First-principles data

rhombohedral Ni2Te3 (R-3m, no. 166); r2SCAN+rVV10; exfoliation energy per unit area: 38.6 meV/Å²; energy per atom required to isolate a layer from the bulk: 95 meV per atom; interlayer binding energy without relaxation of the isolated layer: 46.4 meV/Å²; density of states D(EF) of the free-standing layer: 0.73 per eV per atom; monolayer work function: 5.12 eV
monoclinic SbAsSe3 (P2_1/m, no. 11); r2SCAN+rVV10; exfoliation energy per unit area: 25.9 meV/Å²; energy per atom required to isolate a layer from the bulk: 112 meV per atom; monolayer ionization energy: 5.07 eV
GaSe (C2/m); r2SCAN+rVV10; exfoliation energy per unit area: 15.0 meV/Å²; energy per atom required to isolate a layer from the bulk: 72 meV per atom; monolayer ionization energy: 5.54 eV; monolayer electron affinity: 3.48 eV